Calculations on intermetallic Nb<sub>6</sub>VSn [Cmmm, #65] with r2SCAN yield a volume of the conventional unit cell of 285.1 Å³, a number of atoms in the cell of 16 and a volume per atom of 17.82 Å³.
Calculations on Ge<sub>3</sub>C [Cm, #8] with LDA yield a unit cell volume of 389.5 Å³ and a number of formula units Z of 6.
With r2SCAN, we obtain for Co6Ir [P-3m1] a cell volume V (Z = 4) of 318.9 Å³.
Calculations on La17ScZn18Si18 [P-62m] with PBEsol yield a unit cell volume of 1162 Å³, a number of atoms in the cell of 54 and a volume per atom of 21.51 Å³.
Calculations on Ge3S2Se [C2/c] with r²SCAN+rVV10 yield a unit-cell volume (24 atoms) of 486.3 Å³.
Calculations on the lead niobium titanium oxide Pb<sub>2</sub>NbTiO<sub>6</sub> [I4mm, #107] with LDA (remark: doubtful) yield a unit-cell volume of 247.9 Å³ and a number of atoms in the cell of 20.
Calculations on Ge7SiC8 [P3m1] with GFN1-xTB (tight binding) yield a volume of the unit cell of 211.1 Å³, a number of atoms in the cell of 16 and a volume per atom of 13.19 Å³.
With r²SCAN+rVV10, we obtain for Pb5GeCl12 [C2/m] a unit-cell volume (Z = 2) of 1060 Å³ and a volume per atom of 29.44 Å³.
Calculations on K<sub>2</sub>SbAsS<sub>4</sub> [Pc, #7] with r2SCAN yield a unit cell volume of 470.2 Å³ and a number of atoms in the cell of 16.
With PBEsol, we obtain for ordered Mg<sub>0.5</sub>Cd<sub>0.5</sub>S [P-4m2, #115] a cell volume of 94.12 Å³, a number of atoms in the cell of 4 and a volume per atom of 23.53 Å³.
Calculations on WSiSe [P4/nmm] with rev-vdW-DF2 yield a volume of the unit cell (Z = 2) of 104.4 Å³.
With r²SCAN+rVV10, we obtain for ZnCd<sub>2</sub>HgMg<sub>4</sub>Sb<sub>16</sub> [P1, #1] a cell volume of 735.1 Å³ and a number of atoms in the cell of 24.